{"formula": "Li3I2Br", "sg": "Cmc21, orthorhombic", "xc": "HSE06", "net moment [μB/formula unit]": 0.00}
{"formula": "Na14Hg", "sg": "P42/mnm", "xc": "r2SCAN", "net moment [μB per formula unit]": 0.00}
{"formula": "CoScN2", "sg": "R-3m, rhombohedral", "xc": "r2SCAN", "total spin moment [μB per formula unit]": 0.00}
{"formula": "Ag2TaVO6", "sg": "Pmc21, orthorhombic", "xc": "r2SCAN", "total spin moment per formula unit [μB]": 0.00}
{"formula": "Cu2Se3", "sg": "P21/m, monoclinic", "xc": "HSE06+D3", "magnetic moment per formula unit [μB]": 0.00}
{"formula": "Y2MgRuO6", "sg": "P21/m, monoclinic", "xc": "r2SCAN", "remark": "the magnetic order is undecided", "total spin moment [μB per formula unit]": 0.00}
{"formula": "FeIr9Cu2", "sg": "P4/mmm", "xc": "r2SCAN", "remark": "another spin order may be lower", "magnetic moment [μB/formula unit]": 4.79}
{"formula": "BaN", "sg": "C2/m, monoclinic", "xc": "r2SCAN+rVV10", "net moment [μB per formula unit]": 0.00}
{"formula": "zinc-blende ZnO", "xc": "r2SCAN+rVV10", "magnetic moment [μB/formula unit]": 0.00}
{"formula": "CoPt2Ni2", "sg": "Imm2, orthorhombic", "xc": "r2SCAN+rVV10", "remark": "another spin order may be lower", "net moment per formula unit [μB]": 4.22}
{"formula": "Sc2Tc3Al", "sg": "P63/mmc, hexagonal", "xc": "r2SCAN", "total spin moment [μB/formula unit]": 0.00}
{"formula": "Rb2IrInH6", "sg": "Fm-3m, cubic", "xc": "r2SCAN+rVV10", "net moment [μB per formula unit]": 0.00}
{"formula": "CrGa2S4", "sg": "P-3m1, trigonal", "xc": "LDA", "remark": "another spin order may be lower", "net moment per formula unit [μB]": 3.37}
{"formula": "AgMnBi", "sg": "P4/nmm", "xc": "r2SCAN", "net moment per formula unit [μB]": 0.00}
{"formula": "Y2SeS2", "sg": "Fddd", "xc": "r2SCAN", "magnetic moment [μB/formula unit]": 0.00}
{"formula": "Cs2Hg3Se4", "sg": "Ibam", "xc": "r2SCAN+rVV10", "magnetic moment [μB/formula unit]": 0.00}
{"formula": "MgCo2P2", "sg": "I4/mmm, tetragonal", "xc": "r2SCAN", "total magnetic moment per formula unit [μB]": 0.00}
{"formula": "V2FeAu", "sg": "P4/mmm, tetragonal", "xc": "PBEsol", "remark": "another spin order may be lower", "total magnetic moment per formula unit [μB]": 0.70}
{"formula": "Yb2Pb", "sg": "P63/mmc, hexagonal", "xc": "r2SCAN", "total magnetic moment [μB per formula unit]": 0.00}
{"formula": "Sc5RhIn4", "sg": "P4/mmm, tetragonal", "xc": "HSE06", "remark": "doubtful", "net magnetic moment [μB per formula unit]": 0.54}
{"formula": "MnPbTeO6", "sg": "P312, trigonal", "xc": "r2SCAN", "remark": "not the ground state", "total spin moment [μB/formula unit]": 3.00}
{"formula": "SrCaScInTe4", "sg": "P2/m, monoclinic", "xc": "r2SCAN", "total spin moment [μB per formula unit]": 0.00}
{"formula": "Li4Cr2Ti3O11", "sg": "C2/m, monoclinic", "xc": "r2SCAN", "total spin moment per formula unit [μB]": 0.00}
{"formula": "Tl3CeY2S6", "sg": "C2/m, monoclinic", "xc": "r2SCAN+rVV10", "net magnetic moment [μB per formula unit]": 1.00}